Task: estimate the r2SCAN result for a dilute W dopant in tetragonal RuSrO3 (I4/mcm) (remark: it replaces Ru).
Answer: heat of solution at saturation 0.65 eV and change of volume 2.7 Å³ per solute atom

Task: estimate the r2SCAN+rVV10 result for KAlSiSe4 (I222).
Answer: shear modulus 13 GPa and Young's modulus 33 GPa

Task: estimate the PBEsol result for KAuSeS (Pmc21).
Answer: bulk modulus 25 GPa

Task: estimate the r2SCAN result for RuSi (P21/c).
Answer: shear modulus 90.6 GPa, Young's modulus 238 GPa, Poisson ratio 0.31, density 8.31 g/cm³, hydrostatic bulk modulus 178 GPa and universal anisotropy index 2.9
Experimentally, RuSi (cubic) has a density of 8.246 g/cm³.

Q: What does r2SCAN give for Al3Zr2Mg (R-3m)?
A: The reflectance (450 nm) is 53 %, the reflectance (550 nm) is 53 %, the reflectance (633 nm) is 57 % and the reflectance (650 nm) is 57 %.

Q: What does r2SCAN give for Sn4AgRh (I4/mcm)?
A: The colour CIELAB (L*) is 83, the colour CIELAB (a*) is 2, the colour CIELAB (b*) is 0.00 and the colour CIELAB (C*) is 2.

Q: What does MACE-MPA-0 (machine-learned potential) give for LaOs2Si2 (I4/mmm)?
A: The volume is 18.2 Å³/atom.

Q: What does HSE06 give for the tetragonal Si3Ge(110) [diamond structure (100)]/tetragonal ZnGeAs2(100) heterojunction, coincidence cell 2 (remark: not checked against measurements)?
A: The valence offset (film less substrate) is -0.37 eV and the conduction offset (film less substrate) is -0.57 eV.

Task: estimate the HISS result for TiN (P-6m2).
Answer: lowest optical phonon at the zone centre (negative if imaginary) 477.5 cm⁻¹

Q: What does r2SCAN+rVV10 give for Eu2NaTe3 (C2/c)?
A: The volume is 33.2 Å³/atom.

Q: What does HSE06 give for neutral antisite aluminum on the zirconium sublattice (15-fold site) in AlZr3S (Cmcm) (supercell size: 30 atoms, reference: pure elements) (remark: doubtful: it includes the strain energy of another functional's geometry)?
A: The formation energy is 1.92 eV.

Q: What does r2SCAN give for Sn2Al2KRb (P4mm)?
A: The plasma frequency is 2.69 eV, the rms Fermi velocity is 6.91 ×10⁵ m/s, the resistivity times mean free path is 51.9 ×10⁻¹⁶ Ω m², the lowest plasma frequency is 0.25 eV, the highest plasma frequency is 3.29 eV and the resistivity times mean free path along best axis is 34.7 ×10⁻¹⁶ Ω m².